{"compound": "rhombohedral NiMnS2", "space_group": "R3m, #160", "method": "r²SCAN+rVV10", "highest magnetic moment on any atom [μ_B]": 3.77, "spontaneous magnetization [T]": 0.02, "Fermi-level spin polarization magnitude [%]": 35, "energetic preference for ferromagnetism over the lowest-lying alternative ordering [meV per magnetic atom]": -53}
{"compound": "tetragonal FeCo4Al3", "space_group": "P4/mmm, #123", "method": "r2SCAN meta-GGA", "remark": "the magnetic order is undecided", "highest magnetic moment on any atom [μ_B]": 3.03, "spontaneous magnetization [T]": 0.70, "Fermi-level spin polarization magnitude [%]": 45, "energetic preference for ferromagnetism over the lowest-lying alternative ordering [meV per magnetic atom]": 0.0}
{"compound": "trigonal MgBeMn2Al4Mo3O16", "space_group": "P3m1, #156", "method": "HSE06 hybrid DFT", "highest magnetic moment on any atom [μ_B]": 4.13, "spontaneous magnetization [T]": 0.00, "energetic preference for ferromagnetism over the lowest-lying alternative ordering [meV per magnetic atom]": -10}
{"compound": "NiSc2O4", "space_group": "R-3m", "method": "r²SCAN+U", "remark": "the magnetic order is undecided", "highest magnetic moment on any atom [μ_B]": 1.71, "spontaneous magnetization [T]": 0.31, "energetic preference for ferromagnetism over the lowest-lying alternative ordering [meV per magnetic atom]": 0.0}